## Si3GeS4 (C2)
SCAN results
remark: doubtful: it includes the strain energy of another functional's geometry
energy of formation: -0.4 eV per atom

## orpiment (As2S3) (P21/c)
revPBE results
remark: it relaxed far from the starting structure
energy of formation: -0.1 eV per atom
expt.: formation enthalpy -22.156 kcal/mol, or -0.19216 eV/atom (orpiment, 298 K)

## HfSc2PbO6 (R3)
hybrid DFT (HSE06) results
remark: doubtful: it includes the strain energy of another functional's geometry
energy of formation: -3.1 eV per atom

## AuIrBa6 (C2/m)
r²SCAN+rVV10 results
energy of formation: -0.3 eV per atom